Calculated properties

formula  space group  functional  effective density of valence states at 300 K [per cm³]  distance to the next valence band of its spin [eV]  distance to the valence top of the other spin [eV]
monoclinic CoCs2Br2F2  C2/m, monoclinic  r2SCAN+U+rVV10  6.3e+20  0.43  0.21